Crystal  Space group  Method  Result
AgCrTeO$_{6}$  Cc, #9  r²SCAN  energy offset ΔE to the next same-spin valence band 0.06 eV
CuIrTe4  C2/m  r2SCAN+rVV10  ratio of absorption cross-section to particle volume for a small sphere suspended in water at wavelengths of 400 to 700 nm 15 μm²/μm³; ratio of absorption cross-section to particle volume for a small sphere suspended in water at wavelengths of 700 to 1350 nm 3.9 μm²/μm³
LiAl$_{2}$O$_{3}$F  R-3m, #166  r²SCAN  computed VBM–CBM gap 6.15 eV
PbZrO$_{3}$/LaInO$_{3}$, strained to PbZrO$_{3}$ (001)  -  a dielectric-dependent hybrid with spin–orbit coupling  VBO (PbZrO$_{3}$ − LaInO$_{3}$) 0.663 eV; computed E$_{g}$(PbZrO$_{3}$) 3.495 eV; computed E$_{g}$(LaInO$_{3}$) 4.772 eV